Simulation summary

SrN6(001) on Ba2In2O5(100) by r²SCAN+rVV10 -> shortest film–substrate distance 2.28 Å, interface dipole 0.90 eV